hexagonal MoSSe [P63mc] by DFT (LDA) -> cell volume 109.1 Å³, number of atoms in the cell 6, volume per atom 18.18 Å³
BiNbC2 [R3m] by PBE+D3(BJ) -> cell volume (hexagonal axes) 218.9 Å³, number of formula units Z 3, volume per atom 18.24 Å³
H4POBr [P1] by HSE06+D3 -> cell volume 101.4 Å³, number of formula units Z 1
orthorhombic TiGeSi [Cmcm] by DFT-r2SCAN -> cell volume (12 atoms) 181.7 Å³
monoclinic Si4Sn3Ge [Pm] by DFT-PBEsol -> cell volume 407.5 Å³, number of formula units Z 2
rhombohedral HgCa2N [R-3m] by r2SCAN+rVV10 -> cell volume (hexagonal axes) 260.6 Å³, number of formula units Z 3
tetragonal Ta4PI [P4mm] by optB88-vdW -> cell volume (Z = 1) 121.8 Å³
cubic FeCo2Si [Pm-3m] by BEEF-vdW -> cell volume 177.8 Å³, number of formula units Z 4